Calculated properties

GaSe [Fm-3m] | RPBE+D3 | unit-cell volume (8 atoms): 167.8 Å³
rhombohedral AlF3 | DFT (r2SCAN) | unit-cell volume (hexagonal axes, 24 atoms): 256.7 Å³ | volume per atom: 10.70 Å³
Pb3SnS3Se [R3m] | DFT (PBEsol) | volume of the conventional unit cell (hexagonal axes): 618.6 Å³ | number of atoms in the cell: 24
HfPt3S8 [C2/m] | HSE06+D3 | cell volume (Z = 2): 489.0 Å³
Zr8C4N [R-3m] | DFT (PBEsol) | unit cell volume (hexagonal axes, Z = 3): 600.5 Å³
ScYAlN3 [P3m1] | MACE-MPA-0+D3(BJ) (machine-learned potential) | cell volume (Z = 1): 67.50 Å³
RbK2P [Fm-3m] | DFT (r2SCAN) | cell volume (16 atoms): 509.4 Å³
Co4Be3P [I4/mmm] | DFT (r2SCAN) | unit-cell volume: 139.7 Å³ | number of formula units Z: 2